Task: estimate the r²SCAN+rVV10 result for Ti2O3(OH)2·2H2O (Fmm2, No. 42).
Answer: cell volume V 530.4 Å³ and number of formula units Z 4

Q: What does PBEsol+D3 give for Ca2ZnO3 (calcium zinc oxide) (P-3m1, No. 164)?
A: The cell volume V is 71.25 Å³, the number of atoms in the cell is 6 and the volume per atom is 11.88 Å³.